Simulation summary

PdGe2 (Pnnm) by DFT (r2SCAN) => heat of formation -0.18 eV per atom
Sc2Ni8P (Amm2) by DFT (r2SCAN) => heat of formation -0.47 eV per atom
Cu2CaGeSe4 (I-42m) by DFT (r2SCAN) => shear modulus G 12.8 GPa, tensile modulus 35.5 GPa, Poisson's coefficient ν 0.39, density 4.81 g/cm³, modulus of hydrostatic compression 49.0 GPa, universal elastic anisotropy index 1.3
Co2SiO4 (Fd-3m) by r2SCAN+U => effective density of states at the valence band edge at room temperature 1.5e+20 per cm³, separation of the two highest valence bands in the VBM spin channel 0.21 eV, splitting between the highest spin-up and highest spin-down valence states 0.12 eV